DFT results

| formula | space group | method | unit cell volume [Å³] | number of atoms in the cell |
|---|---|---|---|---|
| monoclinic W₂ReSi₆ (tungsten rhenium silicide) | C2/m, monoclinic | DFT (r2SCAN) | 239.0 | 18 |